DFT (r2SCAN) run on (1 0 0) tetragonal Ta₂B surface [I4/mcm, No. 140], terminated by half a layer of B, with Ta beneath finished: half the trace of the surface stress tensor (tensile positive) = 2.4 N/m
DFT (r2SCAN) run on (0 0 1) monoclinic Ni₃P₂ surface [C2/m, No. 12], NiP-terminated, with Ni beneath finished: half the trace of the surface stress tensor (tensile positive) = 1.5 N/m
r²SCAN+rVV10 run on (1̄ 1 2) triclinic ordered GeSe₀.₇₅S₀.₂₅ surface [P1̄, No. 2], terminated by 2 Se, with Se beneath finished: half the trace of the surface stress tensor (tensile positive) = 0.2 N/m
r²SCAN+rVV10 run on (0 1 0) monoclinic Pb₆S₅ surface [C2/m, No. 12], terminated by half a layer of Pb₂S, with Pb₂S and S beneath finished: half the trace of the surface stress tensor (tensile positive) = 0.1 N/m